We ran r2SCAN meta-GGA on BaSrTaN₃ in C2/c and found that its average electron effective mass is 0.64 m0. When Ta₂MnSi₃ in P6₃/mmc is calculated with r2SCAN meta-GGA, the Curie temp. is 160 K, the magnetic transition temperature from mean-field theory (MFT) is 204 K, the asymptotic Curie temperature is 204 K and the magnon bandwidth W is 156 meV. We ran r2SCAN meta-GGA on NaLi₃Pa₄O₁₂ in Im3̄ and found that its ΔE_hull is 79 meV atom⁻¹, its E_coh per atom is 6.58 eV atom⁻¹, its crystal density is 7.08 g/cm3 and its spin-orbit-corrected formation energy per atom is -3.334 eV atom⁻¹. We ran r²SCAN+rVV10 on SbO(SO₄)F in P2₁/c and found that its atomic volume is 12 Å³/atom. We ran HISS on Cs₂InCrI₅Cl in I4mm (remark: not the ground state) and found that its largest local magnetic moment (spin contribution) is 3.136 μB. We ran DFT (PBEsol) on K₂UO₄ (potassium uranate) in I4/mmm (+3% biaxial strain parallel to (100), zero out-of-plane strain) (remark: without LO-TO splitting) and found that its maximum zone-center phonon frequency (no LO-TO splitting) is 674 cm^-1. We ran r²SCAN+rVV10 on LiCu₂TaSe₄ in P4̄2m and found that its average electron effective mass is 0.97 m0. When NbSb4 in C2/c is calculated with DFT (PBEsol), the atomic volume is 27 Å³/atom. We ran r²SCAN+rVV10 on ordered Cs₀.₆Rb₀.₄H in C2/m and found that its minimum cesium–hydrogen bond distance d_min is 2.81 Å and its minimum rubidium–hydrogen bond distance d_min is 3.08 Å. We ran r2SCAN meta-GGA on YZn₄ in Cmcm and found that its Y 4d orbital occupancy per atom is 2.7, its centroid of the occupied Y 4d PDOS (E_F = 0) is -1.89 eV, its Zn 3d orbital occupancy per atom is 10 and its centroid of the occupied Zn 3d PDOS (E_F = 0) is -7.43 eV. When Ti₄CSb₂ in I4/mmm is calculated with r2SCAN meta-GGA, the N(E_F) with SOC is 0.76 per eV per atom. We ran r²SCAN+U on Ca₃Mg₂Fe(CO₃)₆ in P1̄ (600 K) and found that its lattice thermal conductivity κ_L is 2.5 W/m·K, its lattice contribution to thermal conductivity in the isotopically pure limit is 2.5 W/m·K, its κ_ph with boundary scattering for 100 nm grains is 2.3 W/m·K, its lattice heat diffusivity is 0.79 mm²/s, its constant-volume volumetric heat capacity ρc_v is 3.18 MJ/(m³ K) and its anharmonic phonon line width in % of frequency (heat-capacity-weighted average) is 4.9.